Computed values

* NiFeSi2O6 [No. 15]: r2SCAN+U bulk modulus B_0 110 GPa
* Pd6FeAl2 [No. 69]: r2SCAN electronic density of states near the Fermi level (within about 0.2 eV) 0.522 states/eV per atom, electron spin polarization in an energy window around E_F -40.70 %, highest spin magnetic moment among all atomic sites 3.361 μ_B
* alpha-HgI2 [No. 137], (114) surface plane, I-terminated, with Hg beneath, from the bulk band edges: HSE06 surface ionisation energy 6.86 eV
* Tl(0001)/C49-structured ZrSi2(001): r2SCAN+rVV10 interface separation energy 1.24 J/m², interfacial work of adhesion (bounded above by 2γ of the metal) 0.94 J/m², contact angle θ 0 degrees, equilibrium interfacial distance d_0 2.51 angstrom